{"compound": "La6NiRu2Cl3", "space_group": "C2/m", "method": "r2SCAN+rVV10", "interband ε2 (3 eV)": 12, "interband ε2 (5 eV)": 5.1}
{"compound": "Ag2SnSiTe4", "space_group": "Fmm2", "method": "HSE06 + SOC", "undoped conductivity over relaxation time (a, 600 K) [×10¹⁸ per Ω m s]": 0.0076, "undoped conductivity over relaxation time (a, 900 K) [×10¹⁸ per Ω m s]": 0.14, "undoped conductivity over relaxation time (b, 600 K) [×10¹⁸ per Ω m s]": 0.0057, "undoped conductivity over relaxation time (b, 900 K) [×10¹⁸ per Ω m s]": 0.10, "undoped conductivity over relaxation time (c, 600 K) [×10¹⁸ per Ω m s]": 0.0041, "undoped conductivity over relaxation time (c, 900 K) [×10¹⁸ per Ω m s]": 0.070}
{"compound": "Sc4SbTe3", "space_group": "No. 65", "method": "r2SCAN+rVV10", "mean Bader basin volume (Sc) [Å³]": 12.5, "mean Bader basin volume (Sb) [Å³]": 37.9, "mean Bader basin volume (Te) [Å³]": 38.0}
{"compound": "Zr3C2S (0001)", "space_group": "No. 194", "system": "top layer half a layer of S, then Zr", "method": "DFT-r2SCAN", "tensile surface stress averaged over directions [N/m]": 1.8}
{"compound": "ZnLiKS2", "space_group": "No. 119", "method": "DFT-r2SCAN", "shear modulus [GPa]": 18.8, "Young's modulus [GPa]": 47.5, "Poisson ratio": 0.27, "density [g/cm³]": 2.84, "hydrostatic bulk modulus [GPa]": 33.4, "universal anisotropy index": 1.7}
{"compound": "ZnPdMgSr", "space_group": "No. 160", "method": "DFT-r2SCAN", "mean Bader basin volume (Sr) [Å³]": 22.7, "mean Bader basin volume (Mg) [Å³]": 8.8, "mean Bader basin volume (Pd) [Å³]": 37.5, "mean Bader basin volume (Zn) [Å³]": 28.9}
{"compound": "In2PdBa", "space_group": "No. 63", "method": "DFT-r2SCAN", "interband ε2 (3 eV)": 10, "interband ε2 (5 eV)": 4.3}
{"compound": "MnNi2Se3", "space_group": "No. 11", "method": "r2SCAN+rVV10", "states at the Fermi level [per eV per atom]": 0.53}
{"compound": "InCuHf4C2", "space_group": "No. 187", "method": "DFT-r2SCAN", "states at the Fermi level [per eV per atom]": 0.57}
{"compound": "Ca2Pt4AgGe3", "space_group": "P-4m2", "method": "DFT-r2SCAN", "remark": "elastically unstable", "elastic constant (C11) [GPa]": 128, "elastic constant (C12) [GPa]": 83.2, "elastic constant (C13) [GPa]": 118, "elastic constant (C33) [GPa]": 178, "elastic constant (C44) [GPa]": 24.0, "elastic constant (C66) [GPa]": -15.8}
{"compound": "RuYNaH6", "space_group": "No. 216", "system": "temp. 600 K", "method": "DFT-r2SCAN", "isochoric heat capacity [MJ/(m³ K)]": 3.16}
{"compound": "Hg2Cd4S5Se", "space_group": "No. 156", "system": "neutral missing Cd atom (site 4 of 4), 36-atom host supercell", "method": "DFT-r2SCAN", "remark": "doubtful: the moment doesn't fit the electron count, so bands are partly filled on this k-mesh", "calculated widest gap near the Fermi level [eV]": 0.614, "calculated gap between filled and empty levels [eV]": 0.000}
{"compound": "AlGaHf", "space_group": "No. 74", "method": "DFT-r2SCAN", "elastic constant (C44) [GPa]": 91.1, "elastic constant (C55) [GPa]": 88.8, "elastic constant (C66) [GPa]": 104}
{"compound": "germanium(II) sulfide (GeS)", "space_group": "No. 186", "method": "r2SCAN+rVV10", "field gradient Vzz (Ge) [×10²¹ V/m²]": -9.45, "field gradient's asymmetry (Ge)": 0.00, "quadrupole coupling size (Ge) [MHz]": 44.8, "highest NQR line (Ge) [MHz]": 7.46, "field gradient Vzz (S) [×10²¹ V/m²]": -3.51, "field gradient's asymmetry (S)": 0.00}
{"compound": "Ti5S4", "space_group": "No. 87", "method": "DFT-r2SCAN", "formation energy [eV per atom]": -1.4}
{"compound": "MoZrTi2Se8", "space_group": "No. 12", "system": "2D slab, layer count 1", "method": "rVV10", "cleavage energy [J/m²]": 0.5}
{"compound": "CaAl5", "space_group": "Cmcm", "method": "DFT-r2SCAN", "net magnetic moment [μB per atom]": 0.0}
{"compound": "CuGdPbSe3", "space_group": "No. 63", "method": "DFT-HSE06", "calculated least direct gap [eV]": 2.11, "calculated band gap with spin-orbit coupling [eV]": 1.66}
{"compound": "In6Pt5Y7Ge3", "space_group": "No. 174", "method": "DFT-r2SCAN", "states at the Fermi level per eV per atom of its element (Y 4d)": 0.42, "states at the Fermi level per eV per atom of its element (Pt 5d)": 0.10, "states at the Fermi level per eV per atom of its element (In 5s)": 0.017, "states at the Fermi level per eV per atom of its element (In 5p)": 0.25, "states at the Fermi level per eV per atom of its element (Ge 4s)": 0.009, "states at the Fermi level per eV per atom of its element (Ge 4p)": 0.15}
{"compound": "tetragonal beta-bismuth trioxide", "system": "+1% strain applied along the [110] axis", "method": "DFT-PBEsol", "energy relative to the unstrained cell [meV/atom]": 0.144, "uniaxial stress, positive in tension [GPa]": 0.630}
{"compound": "NiAgY2O5", "space_group": "No. 143", "method": "r2SCAN+U", "density [g/cm³]": 5.88, "energy above competing phases [meV/atom]": 63, "states at Fermi level [per eV per atom]": 0.10}
{"compound": "Ta2Sr3O2N4", "space_group": "No. 139", "method": "DFT-r2SCAN", "nearest neighbours (Ta–O) [Å]": 1.91, "nearest neighbours (Ta–N) [Å]": 2.05, "nearest neighbours (Sr–O) [Å]": 2.51, "nearest neighbours (Sr–N) [Å]": 2.71}
{"compound": "Ca2Cs3I2Cl5", "space_group": "No. 139", "method": "r2SCAN + SOC", "valence spin splitting [meV]": 0.00, "valence spin splitting coefficient α [eV Å]": 0.00, "conduction spin splitting [meV]": 0.00, "conduction spin splitting coefficient α [eV Å]": 0.00}
{"compound": "chalcopyrite CuBSe2", "space_group": "No. 122", "method": "HSEsol", "calculated least direct gap [eV]": 2.26, "calculated band gap with spin-orbit coupling [eV]": 2.22, "density [g/cm³]": 5.84, "energy above competing phases [meV/atom]": -30}